- AgAlTeSe in Cc, holes: r2SCAN + spin-orbit coupling highest power factor normalised by the relaxation time at 300 K 14 ×10¹⁰ W/(m K² s), highest power factor normalised by the relaxation time at 600 K 27 ×10¹⁰ W/(m K² s), highest power factor normalised by the relaxation time at 900 K 33 ×10¹⁰ W/(m K² s)
- La2 N2 S1 in C2/c, #15, holes: r2SCAN + spin-orbit coupling (remark: The undoped crystal's own electrons and holes change the coefficient by 10 μV/K or more up to 10¹⁹ per cm³ at 900 K, and the second set's often at heavier doping and lower temperature too. Those values hang on the gap, and on giving electrons and holes the same relaxation time. r2SCAN usually makes a gap too narrow. HSE06 gives these bands a gap of 1.26 eV) highest power factor normalised by the relaxation time at 300 K 24 ×10¹⁰ W/(m K² s), highest power factor normalised by the relaxation time at 600 K 50 ×10¹⁰ W/(m K² s), highest power factor normalised by the relaxation time at 900 K 74 ×10¹⁰ W/(m K² s)
- eitelite Na2Mg(CO3)2, holes: r2SCAN + spin-orbit coupling (remark: The holes are so heavy that they may hop rather than move in bands, which the calculation assumes) highest power factor normalised by the relaxation time at 300 K 5.1 ×10¹⁰ W/(m K² s), highest power factor normalised by the relaxation time at 600 K 3.7 ×10¹⁰ W/(m K² s), highest power factor normalised by the relaxation time at 900 K 2.9 ×10¹⁰ W/(m K² s)
- tribarium silicate in I4/mcm, #140, holes: r2SCAN + spin-orbit coupling highest power factor normalised by the relaxation time at 300 K 41 ×10¹⁰ W/(m K² s), highest power factor normalised by the relaxation time at 600 K 74 ×10¹⁰ W/(m K² s), highest power factor normalised by the relaxation time at 900 K 91 ×10¹⁰ W/(m K² s)
- sillenite-type bismuth silicon oxide, holes: HSE06 + spin-orbit coupling highest power factor normalised by the relaxation time at 300 K 11 ×10¹⁰ W/(m K² s), highest power factor normalised by the relaxation time at 600 K 20 ×10¹⁰ W/(m K² s), highest power factor normalised by the relaxation time at 900 K 23 ×10¹⁰ W/(m K² s)
- Bi2 O6 Te1 in Cmce, #64, electrons in the conduction band: r2SCAN + spin-orbit coupling max. power factor/τ (Seebeck magnitude ≥ 100 μV/K, T = 600 K) 7.1 ×10¹⁰ W/(m K² s), max. power factor/τ (Seebeck magnitude ≥ 100 μV/K, T = 900 K) 14 ×10¹⁰ W/(m K² s)
- CH3NH3AsO2·H2O in P21, holes: r2SCAN + spin-orbit coupling highest power factor normalised by the relaxation time at 300 K 5.3 ×10¹⁰ W/(m K² s), highest power factor normalised by the relaxation time at 600 K 9.2 ×10¹⁰ W/(m K² s), highest power factor normalised by the relaxation time at 900 K 11 ×10¹⁰ W/(m K² s)
- Y2GeTaN5 in Cmc21, electrons: r2SCAN + spin-orbit coupling (remark: The undoped crystal's own electrons and holes change the coefficient by 10 μV/K or more up to 10¹⁹ per cm³ at 900 K, and the second set's often at heavier doping and lower temperature too. Those values hang on the gap, and on giving electrons and holes the same relaxation time. r2SCAN usually makes a gap too narrow. HSE06 gives these bands a gap of 1.14 eV) highest power factor normalised by the relaxation time at 300 K 3.8 ×10¹⁰ W/(m K² s), highest power factor normalised by the relaxation time at 600 K 11 ×10¹⁰ W/(m K² s), highest power factor normalised by the relaxation time at 900 K 20 ×10¹⁰ W/(m K² s)